La4310 (La4Ni3O10) [Cmce] / r²SCAN+U / nearest-neighbour bond length d(Ni–O) 1.92 Å / nearest-neighbour bond length d(La–O) 2.38 Å
Y3Pd4Zn2 [C2/m] / r²SCAN / nearest-neighbour bond length d(Pd–Zn) 2.51 Å / nearest-neighbour bond length d(Y–Pd) 2.91 Å
SnCuKTe3 [P2_1/m] / r²SCAN+rVV10 / nearest-neighbour bond length d(Cu–Te) 2.56 Å / nearest-neighbour bond length d(Sn–Te) 2.90 Å / nearest-neighbour bond length d(K–Te) 3.53 Å
RhRuLa2P2O2 [P-4m2] / r²SCAN / nearest-neighbour bond length d(Rh–P) 2.34 Å / nearest-neighbour bond length d(Ru–P) 2.34 Å / nearest-neighbour bond length d(La–O) 2.36 Å
C15 Al2Pu / r²SCAN / shortest Al–Al distance 2.77 Å / nearest-neighbour bond length d(Pu–Al) 3.25 Å
Ca6Ge2O [P2_1/c] / r²SCAN / nearest-neighbour bond length d(Ca–O) 2.40 Å / nearest-neighbour bond length d(Ca–Ge) 3.00 Å
VAg2Br6 [C2/c] / r²SCAN+U+rVV10 / nearest-neighbour bond length d(V–Br) 2.29 Å / nearest-neighbour bond length d(Ag–Br) 2.49 Å
Rb3GdAs2S8 [C2/c] / r²SCAN+rVV10 / nearest-neighbour bond length d(As–S) 2.13 Å / nearest-neighbour bond length d(Gd–S) 2.79 Å / nearest-neighbour bond length d(Rb–S) 3.22 Å
Al3ZnMg2 [Cm] / r²SCAN / nearest-neighbour bond length d(Zn–Al) 2.49 Å / nearest-neighbour bond length d(Mg–Zn) 2.71 Å / nearest-neighbour bond length d(Mg–Al) 2.75 Å
Rh2PdGa3 [P4/mmm] / r²SCAN / nearest-neighbour bond length d(Rh–Ga) 2.60 Å / nearest-neighbour bond length d(Pd–Ga) 2.69 Å
In3Pt12Zr [P4/mmm] / r²SCAN / nearest-neighbour bond length d(Pt–In) 2.82 Å / shortest Pt–Pt distance 2.82 Å / nearest-neighbour bond length d(Zr–Pt) 2.82 Å
TiScS3 [C2/m] / r²SCAN / nearest-neighbour bond length d(Ti–S) 2.42 Å / nearest-neighbour bond length d(Sc–S) 2.55 Å